DFT results

Within r²SCAN+U+rVV10, TlNiFe2Cl8 [Cm, #8] is found to have a ΔE_hull of 77 meV per atom, a density of 3.60 g/cm^3 and a ΔE_f with SOC of -1.031 eV/atom.